Simulation summary

CuGa2AsS2 [I-4m2], interstitial H, in the growth that favours it most; r2SCAN with HSE06 band edges; formation energy with Fermi level at valence band top (charge +1) 1.05 eV; formation energy with Fermi level at valence band top (charge -1) 3.08 eV
Zn2WO4 [C2/c], interstitial O, in the growth that favours it most; r2SCAN with HSE06 band edges (remark: further charges may be stable); formation energy with Fermi level at valence band top (charge 0) 0.27 eV; formation energy with Fermi level at valence band top (charge -2) 4.14 eV
hexagonal ZnTe [P6_3mc], Te(Zn), in the growth environment that most promotes this defect; r2SCAN+rVV10 with HSE06 band edges; formation energy with Fermi level at valence band top (charge +2) 1.34 eV; formation energy with Fermi level at valence band top (charge +1) 1.41 eV; formation energy with Fermi level at valence band top (charge 0) 1.87 eV; formation energy with Fermi level at valence band top (charge -1) 3.33 eV; formation energy with Fermi level at valence band top (charge -2) 4.83 eV
O8 Rh1 Sr4 Ta1 [Cmmm], F(O), most favourable growth environment for this defect, position 4i, (x, y, z) = (0, 0.16, 0); r2SCAN with HSE06 band edges; formation energy with Fermi level at valence band top (charge +1) -0.53 eV; formation energy with Fermi level at valence band top (charge 0) 1.78 eV; formation energy with Fermi level at valence band top (charge -1) 4.20 eV
Hf1 Se3 Tl2 [P2_1/m], Tl(i), in the growth environment that most promotes this defect; r2SCAN+rVV10 with HSE06 band edges (remark: further charges may be stable); formation energy with Fermi level at valence band top (charge +1) 0.89 eV; formation energy with Fermi level at valence band top (charge 0) 1.69 eV
Ir1 P1 Te1 [Pbca], Se(P), in the growth environment that most promotes this defect; r2SCAN with HSE06 band edges (remark: further charges may be stable); formation energy with Fermi level at valence band top (charge +1) -0.23 eV; formation energy with Fermi level at valence band top (charge 0) 1.27 eV
Ga1 La1 O5 Sr2 [Fmmm], Va(Sr), 8f (0.25, 0.25, 0.25), growth conditions giving the lowest defect formation energy; r2SCAN with HSE06 band edges (remark: further charges may be stable); formation energy with Fermi level at valence band top (charge +2) 3.41 eV; formation energy with Fermi level at valence band top (charge 0) 3.67 eV; formation energy with Fermi level at valence band top (charge -1) 3.69 eV; formation energy with Fermi level at valence band top (charge -2) 4.60 eV
Cu1 Ge1 In1 Se4 [I-4], In(Cu), in the growth environment that most promotes this defect; r2SCAN+rVV10 with HSE06 band edges (remark: further charges may be stable); formation energy with Fermi level at valence band top (charge +2) -0.36 eV; formation energy with Fermi level at valence band top (charge +1) 0.86 eV; formation energy with Fermi level at valence band top (charge 0) 1.87 eV
Bi1 Ga1 Ir2 S6 [P2_1/m], Si(Ga), in the growth environment that most promotes this defect; r2SCAN with HSE06 band edges; formation energy with Fermi level at valence band top (charge +1) -0.18 eV; formation energy with Fermi level at valence band top (charge 0) 1.42 eV; formation energy with Fermi level at valence band top (charge -1) 3.04 eV
Y3ScO6 [Cmc21], interstitial O, in the growth that favours it most; r2SCAN with HSE06 band edges; formation energy with Fermi level at valence band top (charge +1) 1.25 eV; formation energy with Fermi level at valence band top (charge 0) 2.24 eV; formation energy with Fermi level at valence band top (charge -1) 4.12 eV; formation energy with Fermi level at valence band top (charge -2) 6.04 eV
Cd4 Mg1 S5 [R3m], Va(S), under growth conditions most conducive to the defect, on the 3a site at (0, 0, 0.15); r2SCAN+rVV10 with HSE06 band edges; formation energy with Fermi level at valence band top (charge +2) -0.89 eV; formation energy with Fermi level at valence band top (charge +1) 0.62 eV; formation energy with Fermi level at valence band top (charge 0) 1.17 eV; formation energy with Fermi level at valence band top (charge -1) 3.67 eV; formation energy with Fermi level at valence band top (charge -2) 6.39 eV
Cu2 Hg1 S2 Si1 Te2 [C2], P(Si), in the growth environment that most promotes this defect; r2SCAN with HSE06 band edges (remark: further charges may be stable); formation energy with Fermi level at valence band top (charge +1) 1.05 eV; formation energy with Fermi level at valence band top (charge 0) 2.02 eV; formation energy with Fermi level at valence band top (charge -1) 2.95 eV